According to r2SCAN meta-GGA, TmMgGa (P-62m) has a resistivity times mean free path along worst axis of 111 ×10⁻¹⁶ Ω m².